Simulation summary

AlRuO$_4$ in #113 | r²SCAN | E(lowest non-altermagnetic order) − E(lowest altermagnetic order) -2.3 meV per magnetic atom